DFT results

PbP6N12H4 [Fmm2] | r2SCAN shifted to the HSE06 gap + SOC | a-axis refractive index at 589 nm: 2.04 | b-axis refractive index at 589 nm: 2.06 | refractive index n in the crystallographic c direction at λ = 589 nm: 2.05
ZnRu4V2Si [P4/mmm], m/n superlattice, m = 1, n = 1 | DFT-r2SCAN (remark: doubtful: two programs disagree under PBEsol) | 589 nm refractive index: 6.381 | k at 589 nm: 4.085
NiGeSbO6 [P-31c] | r2SCAN+U shifted to the HSE06 gap | RI at 589 nm (polarization ⊥ c): 1.29 | refractive index n in the crystallographic c direction at λ = 589 nm: 0.39
HfLa2CaO6 [R3] | r2SCAN shifted to the HSE06 gap | RI at 589 nm (polarization ⊥ c): 2.04 | refractive index n in the crystallographic c direction at λ = 589 nm: 1.98
Ca6Bi3As [P21/c] | r2SCAN shifted to the HSE06 gap + SOC | b-axis refractive index at 589 nm: 3.56 | real part of the refractive index at 589 nm with the electric field 47° off the a axis: 3.59 | index of refraction at 589 nm for light polarized 12° from the c-axis: 3.84
pseudobrookite-type TiSc2O5 | r2SCAN shifted to the HSE06 gap | a-axis refractive index at 589 nm: 2.04 | b-axis refractive index at 589 nm: 2.08 | refractive index n in the crystallographic c direction at λ = 589 nm: 2.08
Cs3AtCl2 [P-3m1] | r2SCAN+rVV10 shifted to the HSE06 gap | RI at 589 nm (polarization ⊥ c): 1.70 | refractive index n in the crystallographic c direction at λ = 589 nm: 1.72
PbNa2I4 [Cmmm] | r2SCAN shifted to the HSE06 gap + SOC | a-axis refractive index at 589 nm: 2.33 | b-axis refractive index at 589 nm: 2.33 | refractive index n in the crystallographic c direction at λ = 589 nm: 2.39
Ag2N4H12SO4 [P-421c] | r2SCAN+rVV10 shifted to the HSE06 gap | RI at 589 nm (polarization ⊥ c): 1.67 | refractive index n in the crystallographic c direction at λ = 589 nm: 1.79 [observed: refractive index 1.6104 (single crystal, in the basal plane, 293 K), refractive index 1.6899 (single crystal, along c, 293 K)]
Ba5Sb2OS [P4/mmm] | r2SCAN+rVV10 shifted to the HSE06 gap | RI at 589 nm (polarization ⊥ c): 3.15 | refractive index n in the crystallographic c direction at λ = 589 nm: 3.32
FeCu2GeS4 [I-4] | r2SCAN shifted to the HSE06 gap | RI at 589 nm (polarization ⊥ c): 3.41 | refractive index n in the crystallographic c direction at λ = 589 nm: 3.26
BiCaF5 [P21/c] | r2SCAN shifted to the HSE06 gap + SOC | real part of the refractive index at 589 nm with the electric field 14° off the a axis: 1.65 | b-axis refractive index at 589 nm: 1.71 | index of refraction at 589 nm for light polarized 16° from the c-axis: 1.71
CdSrCsBr5 [C2/c] | r2SCAN+rVV10 shifted to the HSE06 gap | real part of the refractive index at 589 nm with the electric field 10° off the a axis: 1.73 | b-axis refractive index at 589 nm: 1.75 | refractive index approximately perpendicular to (001) at a wavelength of 589 nm: 1.76
lithium silicofluoride (Li2SiF6) [P42/mnm] | r2SCAN shifted to the HSE06 gap | RI at 589 nm (polarization ⊥ c): 1.38 | refractive index n in the crystallographic c direction at λ = 589 nm: 1.39
C3H5NO [P21/c] | r2SCAN+rVV10 shifted to the HSE06 gap | real part of the refractive index at 589 nm with the electric field 18° off the a axis: 1.52 | b-axis refractive index at 589 nm: 1.71 | index of refraction at 589 nm for light polarized 14° from the c-axis: 1.73
AmPtSr2O6 [P21/c] | r2SCAN shifted to the HSE06 gap | refractive index approximately perpendicular to (001) at a wavelength of 589 nm: 2.93 | b-axis refractive index at 589 nm: 3.38 | real part of the refractive index at 589 nm with the electric field 4° off the a axis: 3.47
Hg3MgSe4 [I-42m] | r2SCAN+rVV10 shifted to the HSE06 gap | RI at 589 nm (polarization ⊥ c): 2.96 | refractive index n in the crystallographic c direction at λ = 589 nm: 2.95
C2H8ClNS [P21/c] | r2SCAN+rVV10 shifted to the HSE06 gap | real part of the refractive index at 589 nm with the electric field 37° off the a axis: 1.65 | index of refraction at 589 nm for light polarized 50° from the c-axis: 1.69 | b-axis refractive index at 589 nm: 1.72
barium bromide iodide (BaIBr) [Pnma] | r2SCAN+rVV10 shifted to the HSE06 gap | a-axis refractive index at 589 nm: 2.03 | b-axis refractive index at 589 nm: 2.04 | refractive index n in the crystallographic c direction at λ = 589 nm: 2.03
USrKCl6 [P-31c] | r2SCAN+U shifted to the HSE06 gap | RI at 589 nm (polarization ⊥ c): 1.68 | refractive index n in the crystallographic c direction at λ = 589 nm: 1.65
indium(II) sulfide (InS) [Pnnm] | r2SCAN shifted to the HSE06 gap | a-axis refractive index at 589 nm: 2.91 | b-axis refractive index at 589 nm: 3.41 | refractive index n in the crystallographic c direction at λ = 589 nm: 2.83
Y2PrK3Te6 [C2/m] | r2SCAN+rVV10 shifted to the HSE06 gap | refractive index n for 589 nm light polarised normal to (001): 2.58 | b-axis refractive index at 589 nm: 2.88 | a-axis refractive index at 589 nm: 2.88
PuY2TlO8 [Cmmm] | r2SCAN shifted to the HSE06 gap | a-axis refractive index at 589 nm: 2.40 | b-axis refractive index at 589 nm: 2.22 | refractive index n in the crystallographic c direction at λ = 589 nm: 2.37
C24H30Dy2O18P6 [P-1] | r2SCAN+rVV10 shifted to the HSE06 gap | index of refraction at 589 nm for light polarized 28° from the c-axis: 1.62 | refractive index at 589 nm for light polarized at 54° to b: 1.72 | RI at 589 nm (other vibration direction at 54° to the b-axis): 1.83